Calculated properties

Calculations on Ni4Pd5Cu (space group P4/mmm) with r2SCAN yield a nearest neighbours (Ni–Pd) of 2.59 Å and a nearest neighbours (Pd–Cu) of 2.63 Å. With r2SCAN, we obtain for Sr2TaNbO6 (space group Fm-3m) a nearest neighbours (Ta–O) of 2.00 Å, a nearest neighbours (Nb–O) of 2.03 Å and a nearest neighbours (Sr–O) of 2.85 Å. With r2SCAN, we obtain for Ti2MnNiPt2Al2 (space group P-4m2) a nearest neighbours (Ni–Al) of 2.61 Å, a nearest neighbours (Pt–Al) of 2.61 Å, a nearest neighbours (Ti–Mn) of 2.61 Å and a nearest neighbours (Ti–Pt) of 2.61 Å. With r²SCAN+rVV10, we obtain for Cs2Bi2US6 (space group C2/m) a nearest neighbours (U–S) of 2.72 Å, a nearest neighbours (Bi–S) of 2.83 Å and a nearest neighbours (Cs–S) of 3.49 Å. With r2SCAN, we obtain for Y4AgGa3 (space group P4/mmm) a nearest neighbours (Y–Ga) of 3.10 Å and a nearest neighbours (Y–Ag) of 3.12 Å. Calculations on YCoAl2 (space group Cmmm) with r2SCAN yield a nearest neighbours (Co–Al) of 2.37 Å and a nearest neighbours (Y–Al) of 3.09 Å. Calculations on HfPtZn2 (space group Cmcm) with r2SCAN yield a nearest neighbours (Zn–Zn) of 2.44 Å, a nearest neighbours (Pt–Zn) of 2.54 Å and a nearest neighbours (Hf–Pt) of 2.75 Å. Calculations on Tl2AgPaS4 (space group P2/m) with r²SCAN+rVV10 yield a nearest neighbours (Pa–S) of 2.56 Å, a nearest neighbours (Ag–S) of 2.68 Å and a nearest neighbours (Tl–S) of 3.12 Å. Calculations on Cs3NaZn2F8 (space group P-3m1) with r2SCAN yield a nearest neighbours (Zn–F) of 1.85 Å, a nearest neighbours (Na–F) of 2.32 Å and a nearest neighbours (Cs–F) of 2.82 Å. With r2SCAN, we obtain for Mg2TaNb2O8 (space group P-1) a nearest neighbours (Ta–O) of 1.91 Å, a nearest neighbours (Nb–O) of 1.93 Å and a nearest neighbours (Mg–O) of 1.96 Å. Calculations on Cu2CmO4 (space group I4_1/a) with r²SCAN+U yield a nearest neighbours (Cu–O) of 1.89 Å and a nearest neighbours (Cm–O) of 2.43 Å. Calculations on LiYbNb2O6F (space group I-4m2) with r2SCAN yield a nearest neighbours (Nb–O) of 1.77 Å, a nearest neighbours (Li–O) of 2.11 Å, a nearest neighbours (Nb–F) of 2.29 Å and a nearest neighbours (Yb–O) of 2.56 Å. With r²SCAN+rVV10, we obtain for Cs2LiP (space group Cmcm) a nearest neighbours (Li–P) of 2.39 Å and a nearest neighbours (Cs–Cs) of 3.69 Å. Calculations on TaMoC (space group P3m1) with r2SCAN yield a nearest neighbours (Mo–C) of 2.13 Å and a nearest neighbours (Ta–C) of 2.17 Å. With r2SCAN, we obtain for K2PdH4 (space group I4/mmm) a nearest neighbours (Pd–H) of 1.65 Å and a nearest neighbours (K–H) of 2.84 Å. With r²SCAN+rVV10, we obtain for BaLaAgS3 (space group Pnma) a nearest neighbours (Ag–S) of 2.52 Å, a nearest neighbours (La–S) of 2.89 Å and a nearest neighbours (Ba–S) of 3.14 Å. With r2SCAN, we obtain for Ga14AlSn (space group P4/mmm) a nearest neighbours (Ga–Ga) of 2.81 Å, a nearest neighbours (Ga–Al) of 2.88 Å and a nearest neighbours (Ga–Sn) of 2.88 Å. With r2SCAN, we obtain for V5Cr4Al (space group P4/mmm) a nearest neighbours (V–Cr) of 2.48 Å and a nearest neighbours (V–Al) of 2.68 Å. With r2SCAN, we obtain for RbC3O3N7 (space group Pca21) a nearest neighbours (O–N) of 1.22 Å, a nearest neighbours (C–N) of 1.30 Å, a nearest neighbours (N–N) of 1.33 Å and a nearest neighbours (Rb–O) of 3.03 Å. With r2SCAN, we obtain for Cs2TlRhF6 (space group Fm-3m) a nearest neighbours (Rh–F) of 1.99 Å, a nearest neighbours (Tl–F) of 2.62 Å and a nearest neighbours (Cs–F) of 3.28 Å. With r2SCAN, we obtain for MgHfAuIn (space group P4mm) a nearest neighbours (Mg–Au) of 2.80 Å, a nearest neighbours (Hf–Au) of 2.92 Å and a nearest neighbours (Hf–In) of 3.10 Å. Calculations on Pu7O12 (space group R-3) with r2SCAN yield a nearest neighbours (Pu–O) of 2.27 Å. With r2SCAN, we obtain for Ca2GaF7 (space group Pnma) a nearest neighbours (Ga–F) of 1.86 Å and a nearest neighbours (Ca–F) of 2.24 Å. Calculations on LaIr2Si (space group Cmcm) with r2SCAN yield a nearest neighbours (Ir–Si) of 2.39 Å and a nearest neighbours (La–Ir) of 3.08 Å. With r2SCAN, we obtain for Ca2RhPt3As4 (space group P-4m2) a nearest neighbours (Pt–As) of 2.43 Å, a nearest neighbours (Rh–As) of 2.53 Å and a nearest neighbours (Ca–As) of 3.30 Å. With r2SCAN, we obtain for CaPd2Cu3 (space group P6/mmm) a nearest neighbours (Cu–Cu) of 2.55 Å, a nearest neighbours (Pd–Cu) of 2.58 Å and a nearest neighbours (Ca–Pd) of 2.94 Å. With r2SCAN, we obtain for IrCu3Zn4 (space group Pmma) a nearest neighbours (Cu–Zn) of 2.55 Å and a nearest neighbours (Ir–Zn) of 2.60 Å. Calculations on La5Si5I3 (space group C2/m) with r²SCAN+rVV10 yield a nearest neighbours (Si–Si) of 2.36 Å, a nearest neighbours (La–Si) of 3.02 Å and a nearest neighbours (La–I) of 3.31 Å. Calculations on InPu2Cl6 (space group P-31m) with r²SCAN+U yield a nearest neighbours (Pu–Cl) of 2.81 Å and a nearest neighbours (In–Cl) of 3.21 Å. Calculations on UPu3P4 (space group Pm-3m) with r2SCAN yield a nearest neighbours (Pu–P) of 2.86 Å and a nearest neighbours (U–P) of 2.86 Å. Calculations on Ba6Pt2Zn (space group P-31m) with r2SCAN yield a nearest neighbours (Ba–Pt) of 3.14 Å and a nearest neighbours (Ba–Zn) of 3.47 Å. Calculations on HfSnS2 (space group R-3m) with r2SCAN yield a nearest neighbours (Hf–S) of 2.54 Å and a nearest neighbours (Sn–S) of 2.87 Å.